Simulation summary

| Formula | Symmetry | Theory | Result |
|---|---|---|---|
| Mg2CaSr3Ba2Si4O16 | Pm, monoclinic | r2SCAN | formation energy relative to the convex hull 7 meV/atom; cohesive energy E_c 6.08 eV/atom; volumetric mass density 4.56 g/cc |
| TaCu3Se3S | R3m, rhombohedral | r2SCAN | formation energy relative to the convex hull 0.0 meV/atom; cohesive energy E_c 4.40 eV/atom; volumetric mass density 5.98 g/cc; ΔE_f with SOC -0.631 eV/atom |
| Sn5Ir4Ba2 | Cmcm, orthorhombic | r2SCAN | formation energy relative to the convex hull 0.0 meV/atom; cohesive energy E_c 4.96 eV/atom; volumetric mass density 10.14 g/cc; ΔE_f with SOC -0.499 eV/atom |
| NH5VO6P | Pca2_1, orthorhombic | r²SCAN+rVV10 | formation energy relative to the convex hull 6 meV/atom; cohesive energy E_c 4.64 eV/atom; volumetric mass density 2.47 g/cc |
| AlAg2F5 | Cmcm, orthorhombic | r2SCAN | formation energy relative to the convex hull 46 meV/atom; cohesive energy E_c 4.21 eV/atom; volumetric mass density 4.92 g/cc |
| IrCoV2Si2 | Pm, monoclinic | r2SCAN | formation energy relative to the convex hull 65 meV/atom; cohesive energy E_c 5.69 eV/atom; volumetric mass density 7.92 g/cc; ΔE_f with SOC -0.604 eV/atom |
| C17H15N5O2 | P1, triclinic | r²SCAN+rVV10 | formation energy relative to the convex hull 250 meV/atom; cohesive energy E_c 5.09 eV/atom; volumetric mass density 1.51 g/cc |
| MnCo3Li4O8 | P-1, triclinic | r²SCAN+U | formation energy relative to the convex hull 35 meV/atom; volumetric mass density 4.88 g/cc |